{"formula": "LaY3", "sg": "R-3m", "xc": "r2SCAN", "density of electronic states at ε_F [per eV per atom]": 1.04}
{"formula": "Zn2PdBaGe", "sg": "#44", "case": "at a pressure of 2 GPa", "xc": "HSE12s", "calculated bandgap [eV]": 0.0}
{"formula": "Ta4SiB", "sg": "#124", "xc": "r2SCAN", "average partial charge on tantalum by Bader partitioning [e]": 0.70, "average partial charge on silicon by Bader partitioning [e]": -1.24, "average partial charge on boron by Bader partitioning [e]": -1.54}
{"formula": "V2Ru3Rh3", "sg": "Pmmm", "xc": "r2SCAN", "real dielectric function ε_1(633 nm)": -6.5, "imaginary relative permittivity (2nk) at 633 nm": 57}